## LaAl2CmO6 (space group Imm2, orthorhombic)
r²SCAN results
field gradient Vzz (La): -6.28 ×10²¹ V/m²
field gradient's asymmetry (La): 0.71
quadrupole coupling size (La): 31.3 MHz
highest NQR line (La): 6.35 MHz
field gradient Vzz (Al): -0.102 ×10²¹ V/m²
field gradient's asymmetry (Al): 0.45